[r2SCAN+rVV10] CdBr3Cl2 [P-1], (-122) surface (remark: may be polar): E_surf = 0.27 J/m2
[r2SCAN meta-GGA] monoclinic MgP2O6 (magnesium metaphosphate) [C2/c], (11-2) face (remark: may be polar): E_surf = 0.99 J/m2
[r2SCAN meta-GGA] cubic Sc11Ru4 intermetallic [Fm-3m], (110) face: E_surf = 1.58 J/m2
[r2SCAN+rVV10] Li2HfSe3 [C2/m], (001) surface: E_surf = 0.50 J/m2
[r2SCAN meta-GGA] CaSeO4 [Cmce], (010) surface, ending in O over CaSeO2: E_surf = 0.32 J/m2
[BLYP] cubic hafnium carbide (Hf2C) [Fd-3m], (001) face, 13.8 Å film (remark: doubtful: it includes the strain energy of another functional's geometry): E_surf = 1.61 J/m2
[r2SCAN meta-GGA] triclinic In5Sb3SnTe (232) [P1]: E_surf = 0.44 J/m2
[r2SCAN meta-GGA] ThCr2Si2-type As2BaCo2 (001), top layer half a plane of Ba, then As: E_surf = 0.71 J/m2
[r2SCAN meta-GGA] orthorhombic KSiSrTe3 (001) [Cmcm]: E_surf = 0.20 J/m2
[r2SCAN meta-GGA] tetragonal AsCa4NSe (110) [I4mm], top layer half a plane of Ca, then Ca2AsNSe: E_surf = 0.77 J/m2
[r2SCAN meta-GGA] monoclinic cesium thallium titanium oxide (Cs4Tl2Ti2O7) [P2_1/c], (101) face: E_surf = 0.17 J/m2
[r2SCAN meta-GGA] tetragonal Fe3Co2Ir3 intermetallic [P4/mmm], (104) face: E_surf = 2.38 J/m2
[r2SCAN+U] Co(BF4)F [C2/c], (100) surface, ending in F over F and CoBF: E_surf = 0.28 J/m2
[r2SCAN+rVV10] monoclinic CdCu2SeSnTe3 (021) [Cm] (remark: may be polar): E_surf = 0.48 J/m2
[r2SCAN meta-GGA] Cr3C2 [Pnma], (101) surface, ending in C over Cr, Cr and CrC: E_surf = 2.34 J/m2
[r2SCAN+rVV10] Cd5Te4Se [I-4], (310) surface: E_surf = 0.48 J/m2